DFT results

We ran r²SCAN on Pd5CaP (P4/mmm) (remark: metallic, and in good metals electrons carry most of the heat) and found that its bulk over shear modulus is 2.77, its longitudinal sound speed is 4.76 km/s, its transverse sound speed is 2.35 km/s, its mean sound speed is 2.64 km/s, its Debye temperature is 311 K and its minimum lattice thermal conductivity is 0.83 W/(m K).

We ran r2SCAN+rVV10 on TaSe2 (Fmm2) and found that its layer ionisation energy is 5.69 eV, its layer electron affinity is 5.38 eV, its layer thickness between outermost nuclei is 3.35 Å, its layer spacing in the crystal is 6.58 Å and its shortest contact between layers is 3.67 Å.

We ran r²SCAN on anticotunnite Li2O (-1% uniaxial strain parallel to [010]) and found that its static permittivity is 12.9. Measurements on unstrained Li2O (Fm-3m) find a static permittivity of 6 (at 7-15 GHz, before irradiation, microwave cavity perturbation).

When Nb11CrN6 (Cm) (double counting: following, bands: pbesol, kelvin: 600) is calculated with PBEsol+DMFT at 600 K, paramagnetic, the paramagnet's gap by DMFT is 0.0 eV, the mass enhancement by DMFT is 1.50, the electronic heat capacity coefficient γ by DMFT, per formula unit is 30.8 mJ/(mol K²), the lasting local moment by DMFT is 1.32 μB and the instantaneous local moment by DMFT is 2.43 μB.

We ran r2SCAN+rVV10 on La3AsS5Br2 (Cc) and found that its hole mass (at 3° from the normal to the bc plane) is 0.67 m_e, its hole mass (at 3° from c) is 2.1 m_e and its hole mass (along b) is 3.7 m_e.

We ran r²SCAN on In7AsSb6 (R3m) (remark: metallic, and in good metals electrons carry most of the heat; the lattice part leaves out scattering by electrons, so may be too high) and found that its lowest optical phonon at the zone centre (negative if imaginary) is 21.11 cm⁻¹, its mean lattice thermal conductivity at 300 K is 10.69 W/(m K), its lattice thermal conductivity across the c axis at 300 K is 11.04 W/(m K), its lattice thermal conductivity along the c axis at 300 K is 9.993 W/(m K) and its mean lattice thermal conductivity at 300 K with a single isotope of each element is 10.74 W/(m K).

When GaIn2NaCl4 (P2/m) is calculated with r²SCAN, the lowest optical phonon at the zone centre (negative if imaginary) is -57.30 cm⁻¹, the mean electronic relative permittivity is 4.612 and the long-wavelength refractive index (mean over directions) is 2.148.

We ran r²SCAN on AuRh2Ca5 (I4/mcm) and found that its shear modulus is 17.3 GPa, its Young's modulus is 45.6 GPa, its Poisson ratio is 0.32, its density is 4.87 g/cm³, its hydrostatic bulk modulus is 40.2 GPa and its universal anisotropy index is 0.58.